Computed values

## PrCu4Al8 (space group No. 139)
r²SCAN results
volume of the unit cell (26 atoms): 398.3 Å³

## NdO (space group No. 225)
rSCAN results
unit cell volume (Z = 4): 125.6 Å³

## MgPb4Te2S2Se (space group No. 12)
HSE06 results
unit cell volume: 569.7 Å³
number of formula units Z: 2
volume per atom: 28.49 Å³

## InGaN2 (space group No. 8)
PET-OMat-S (machine-learned potential) results
unit cell volume: 221.2 Å³
number of formula units Z: 4
volume per atom: 13.83 Å³

## Hf2Ni8As3P (space group No. 38)
r²SCAN results
volume of the conventional unit cell (28 atoms): 356.7 Å³

## ordered Cd0.75Zn0.25S (space group No. 215)
HSE06 results
unit cell volume: 192.1 Å³
number of atoms in the cell: 8

## β-Sn (space group No. 141)
r²SCAN results
cell volume: 110.3 Å³
number of atoms in the cell: 4
volume per atom: 27.58 Å³

## TiSi2O6 (space group C2)
LDA results
unit cell volume: 238.0 Å³
number of atoms in the cell: 18

## GeTeO5 (space group C2/c)
HSEsol results
cell volume: 360.4 Å³
number of formula units Z: 4

## Bi (space group No. 129)
CHGNet 0.3.0 (machine-learned potential) results
remark: doubtful
cell volume: 70.54 Å³
number of atoms in the cell: 2
volume per atom: 35.27 Å³

## Al2PAs (space group No. 156)
LDA results
cell volume: 84.80 Å³
number of formula units Z: 1
volume per atom: 21.20 Å³

## CuSnO2 (space group No. 99)
PBE+D3(BJ) results
conventional cell volume (4 atoms): 60.35 Å³

## In2GaAlO6 (space group No. 146)
RPBE results
unit cell volume (hexagonal axes, 30 atoms): 345.8 Å³

## Sc3TiPt2 (space group No. 123)
PBEsol results
volume of the conventional unit cell (Z = 1): 108.3 Å³

## Pt4AuCu5 (space group No. 123)
PET-OMat-S (machine-learned potential) results
unit cell volume (10 atoms): 140.1 Å³

## K5As2O4(N3)3 (space group No. 1)
r2SCAN+rVV10 results
conventional cell volume (Z = 1): 345.6 Å³

## Ge5STe4 (space group No. 12)
optB88-vdW results
volume of the conventional unit cell: 536.4 Å³
number of formula units Z: 2
volume per atom: 26.82 Å³

## LuAlO3 (space group No. 74)
r²SCAN results
unit cell volume (20 atoms): 198.4 Å³

## GaAl5PAs5 (space group No. 156)
r²SCAN results
unit-cell volume (12 atoms): 269.6 Å³
volume per atom: 22.46 Å³

## Li3AlGeO5 (space group No. 33)
r²SCAN results
cell volume (40 atoms): 412.8 Å³

## Tl2PtCl4 (space group No. 123)
r2SCAN+rVV10 results
volume of the unit cell (7 atoms): 206.5 Å³

## Tm2MgGe2 (space group No. 127)
r²SCAN results
conventional cell volume: 213.2 Å³
number of formula units Z: 2

## WMoTe4 (space group No. 31)
PBE+D3(BJ) results
unit cell volume: 291.2 Å³
number of formula units Z: 2

## Ru3Al5 (space group No. 25)
LDA results
unit-cell volume (8 atoms): 111.0 Å³